First-principles data

tetragonal FeCoIr (I4mm); PBE; unit cell volume (Z = 2): 74.88 Å³